Simulation summary

formula, symmetry, case, theory, remark, result
NiGe(101)/Ge(111) contact with In dopant atoms on interfacial Ge sites, -, 1.79·10¹⁴ at./cm², HSE06, an idealized interface; the same calculation in r2SCAN failed its lab check, E_seg (from bulk Ge) -1.30 eV; segregation energy from bulk NiGe -0.65 eV; partitioning energy (bulk NiGe minus bulk Ge) -0.65 eV
GdTa4O12, Pm, -, HSE06, -, calculated energy gap 1.50 eV
Y₅In₂Ge, "I4/mcm, #140", -, r²SCAN, -, resistivity–mean free path product along the worst axis 43.3 ×10⁻¹⁶ Ω m²; current spin polarisation P 19 %
K2BaMnV2O8, P-3m1, +1% biaxial strain in the (11-20) plane, PBEsol+U, -, net magnetic moment μ 0.36 μB per atom
"a-Se-Te-Sb-Ge (32 at.% Te, 17 at.% Sb and 5 at.% Ge, balance Se)", -, -, r2SCAN+rVV10, a learned potential made the glass; this method failed its lab check; its conductivities tend to be low, Allen-Feldman thermal conductivity at 100 K 0.134 W m-1 K-1; Allen-Feldman thermal conductivity at 150 K 0.139 W m-1 K-1; Allen-Feldman thermal conductivity at 200 K 0.141 W m-1 K-1; Allen-Feldman thermal conductivity at 250 K 0.142 W m-1 K-1; Allen-Feldman thermal conductivity at 400 K 0.143 W m-1 K-1; Allen-Feldman thermal conductivity at 500 K 0.144 W m-1 K-1
NbAl, "Cmmm, #65", -, LDA, -, volume 16.0 Å3/atom
P63/mmc Pt2Si3(0001) on P42/mnm MgF2(110), -, -, r2SCAN+rVV10, -, shortest interatomic distance across the interface 1.87 angstrom; interface dipole Δ 0.0949 eV
Nb5Si3P, P63/mcm, -, r²SCAN, -, volume 15.6 Å3/atom